Computed values

PbC$_{2}$N$_{2}$S$_{2}$ in No. 15 by WC (remark: doubtful: it includes the strain energy of another functional's geometry) => formation energy per atom 0.14 eV per atom; vs measured: formation enthalpy 115.06 kJ/mol